YZn4Ga3 (P4/mmm)
functional: r²SCAN
energy above the convex hull: 21 meV/atom
crystal binding energy relative to isolated atoms: 2.63 eV/atom
total density of states (TDOS) at E_F: 0.20 per eV per atom
unenhanced Sommerfeld coefficient γ: 3.84 mJ/(mol K²)
mass per unit volume: 6.60 g/cc